Fe2Pt2Co3 (I4/mmm, #139) by MACE-MPA-0 (machine-learned potential) -> unit cell volume 179.7 Å³, number of atoms in the cell 14
B2 RhGa by r2SCAN+rVV10 -> unit cell volume (2 atoms) 26.82 Å³
La(HCO2)3 (R3m, #160) by r2SCAN -> unit cell volume (hexagonal axes) 415.7 Å³, number of formula units Z 3
Ti2VIr (Fm-3m, #225) by LAK (remark: doubtful) -> unit cell volume 248.5 Å³, number of atoms in the cell 16, volume per atom 15.53 Å³
HfZrO4 (P4/mmm, #123) by PBEsol -> unit cell volume (6 atoms) 64.15 Å³, volume per atom 10.69 Å³
CaCuZn3 (Cmcm, #63) by r2SCAN -> unit cell volume 343.4 Å³, number of atoms in the cell 20
Mo3ReS5Te2Se (Pm) by rev-vdW-DF2 -> unit cell volume (Z = 1) 238.4 Å³
CuSi2BN4 (Pmn21, #31) by HSE06 -> unit cell volume (Z = 2) 136.5 Å³
face-centered cubic Ir by r2SCAN -> unit cell volume (4 atoms) 57.02 Å³, volume per atom 14.26 Å³
B2SiGe3P2 (C2) by HSE06 -> unit cell volume 261.1 Å³, number of formula units Z 2, volume per atom 16.32 Å³
HfPtS4 (C2/m, #12) by PET-MAD-S 1.6+D3(BJ) (machine-learned potential) -> unit cell volume (24 atoms) 497.5 Å³
HfRu6Zn (P-6m2) by r2SCAN+rVV10 -> unit cell volume 114.0 Å³, number of atoms in the cell 8
Ni3Pd3AgBi (Amm2) by LDA (remark: doubtful) -> unit cell volume 223.6 Å³, number of formula units Z 2
KBaP (F-43m, #216) by PET-OMAD-S (machine-learned potential) -> unit cell volume (Z = 4) 431.9 Å³
ZnIn2S4 (Cmc21, #36) by PBE -> unit cell volume (Z = 4) 660.5 Å³, volume per atom 23.59 Å³
Ga2AlSbSe3 (Cm, #8) by PBEsol -> unit cell volume 372.0 Å³, number of atoms in the cell 14, volume per atom 26.57 Å³